DFT results

Task: estimate the SevenNet-l3i5 (machine-learned potential) result for TbGeBi (Cmcm).
Answer: conventional cell volume 315.1 Å³ and number of atoms in the cell 12

Q: What does WC give for TaPt2 (Immm)?
A: The conventional cell volume (Z = 2) is 93.67 Å³.

Q: What does r2SCAN give for ZrNiAgAl (P-6m2)?
A: The conventional cell volume is 131.9 Å³ and the number of atoms in the cell is 8.

Task: estimate the r2SCAN0 result for magnesite (MgCO3) (R-3c).
Answer: conventional cell volume (hexagonal axes, Z = 6) 273.3 Å³

Q: What does PBE give for VCoB3 (Cmcm)?
A: The conventional cell volume is 156.6 Å³ and the number of atoms in the cell is 20.

Q: What does r2SCAN give for In2SnTe (I-42d)?
A: The conventional cell volume is 584.7 Å³ and the number of formula units Z is 4.

Q: What does rSCAN give for AlB2 (P6/mmm)?
A: The conventional cell volume is 25.23 Å³, the number of atoms in the cell is 3 and the volume per atom is 8.408 Å³.

Q: What does r2SCAN+rVV10 give for Ba4U3S10 (I4/mmm)?
A: The conventional cell volume (34 atoms) is 1007 Å³.

Q: What does r2SCAN-L give for Si2Ge3C (Imm2)?
A: The conventional cell volume is 215.3 Å³, the number of atoms in the cell is 12 and the volume per atom is 17.94 Å³.

Q: What does r2SCAN give for CaPd2SiP (I4mm)?
A: The conventional cell volume is 169.7 Å³ and the number of atoms in the cell is 10.

Task: estimate the r2SCAN result for Cr2Mn2Fe2GeSi (P-4m2).
Answer: conventional cell volume 103.9 Å³ and number of atoms in the cell 8

Task: estimate the r2SCAN result for Si4C3Sn (P3m1).
Answer: conventional cell volume 107.1 Å³ and number of atoms in the cell 8

Task: estimate the PET-OMat-S (machine-learned potential) result for KSnAs (P63mc).
Answer: conventional cell volume (Z = 2) 196.7 Å³ and volume per atom 32.78 Å³

Task: estimate the HSE06 result for Sc6NiRu2Ir3 (C2/m).
Answer: conventional cell volume (24 atoms) 389.9 Å³ and volume per atom 16.24 Å³

Task: estimate the r2SCAN result for Hf2Co2SnSb (P-4m2).
Answer: conventional cell volume 111.2 Å³ and number of formula units Z 1

Q: What does GFN1-xTB (tight binding) give for BN (P-6m2)?
A: The conventional cell volume (Z = 2) is 37.04 Å³.

Q: What does MACE-MPA-0 (machine-learned potential) give for SiGe (Imm2)?
A: The conventional cell volume is 260.3 Å³ and the number of atoms in the cell is 12.

Q: What does r2SCAN+rVV10 give for W5O12F6 (P1)?
A: The conventional cell volume is 319.9 Å³, the number of atoms in the cell is 23 and the volume per atom is 13.91 Å³.

Q: What does PET-MAD-S 1.6+D3(BJ) (machine-learned potential) give for CaAlGaPo4 (I222)?
A: The conventional cell volume (Z = 2) is 463.1 Å³ and the volume per atom is 33.08 Å³.

Q: What does MS-B86bl give for YAl3O6 (R-3)?
A: The conventional cell volume (hexagonal axes) is 321.6 Å³, the number of formula units Z is 3 and the volume per atom is 10.72 Å³.

Task: estimate the PBE result for Ru9Hg3BC2 (P-3m1).
Answer: conventional cell volume 209.9 Å³ and number of formula units Z 1

Task: estimate the r2SCAN result for Sc3SiTe2 (P-3m1).
Answer: conventional cell volume 144.1 Å³ and number of formula units Z 1

Q: What does PET-OMat-S (machine-learned potential) give for InGaAl2Sb3As (Cm)?
A: The conventional cell volume is 477.9 Å³ and the number of atoms in the cell is 16.

Q: What does MACE-MPA-0 (machine-learned potential) give for PbSi7 (Cmm2)?
A: The conventional cell volume (16 atoms) is 385.2 Å³ and the volume per atom is 24.08 Å³.

Q: What does PBE give for Pb2STe (R-3m)?
A: The conventional cell volume (hexagonal axes) is 375.2 Å³ and the number of atoms in the cell is 12.

Task: estimate the PBEsol result for FeCo4Sn5 (P4/mmm).
Answer: conventional cell volume 149.8 Å³ and number of atoms in the cell 10

Task: estimate the r2SCAN+U+rVV10 result for Mn3W2Cl12 (Cm).
Answer: conventional cell volume (Z = 2) 847.6 Å³

Task: estimate the r2SCAN result for Cs2KAg3Sb2 (R-3m).
Answer: conventional cell volume (hexagonal axes, Z = 3) 877.7 Å³

Task: estimate the r2SCAN result for LaPd2Au (R-3m).
Answer: conventional cell volume (hexagonal axes) 255.2 Å³, number of atoms in the cell 12 and volume per atom 21.26 Å³

Q: What does r2SCAN give for KZnScTe3 (Cmcm)?
A: The conventional cell volume is 754.1 Å³ and the number of atoms in the cell is 24.

Q: What does AM05 give for MgCd3O4 (Pmmm)?
A: The conventional cell volume is 98.70 Å³ and the number of formula units Z is 1.

Q: What does r2SCAN give for Zr2TiN3 (Immm)?
A: The conventional cell volume (Z = 2) is 135.4 Å³ and the volume per atom is 11.28 Å³.